Simulation summary

r2SCAN+rVV10 gives monoclinic TeO<sub>2</sub> in #15 a modulus of rigidity (G) of 24 GPa and a Young's modulus (Y) of 61 GPa. As measured, TeO2 (P41212) has a Young's modulus of 45 GPa. As measured, TeO2 (amorphous) has a shear modulus of 20.6 GPa (298 K, ultrasonic).
r2SCAN predicts that Sr2Au7In2 in C2/m has a volume of 22.9 A^3/atom.